Calculated properties

compound & space group & theory & result \\
\hline
Ba$_2$Pd$_4$AgIn$_3$ & P$\bar{4}$m2, tetragonal & r2SCAN & volume of the unit cell (Z = 1) 243.4 Å³ \\
NaMo$_3$Te$_3$ & P6$_3$/m, hexagonal & r2SCAN & volume of the unit cell (Z = 2) 352.0 Å³ \\
stannous bromide (SnBr$_2$) & Pnma, orthorhombic & r2SCAN+rVV10 & volume of the unit cell (12 atoms) 423.6 Å³ \\
CaNiO$_2$ & R$\bar{3}$m, rhombohedral & PBE & volume of the unit cell (hexagonal axes) 136.0 Å³; number of atoms in the cell 12 \\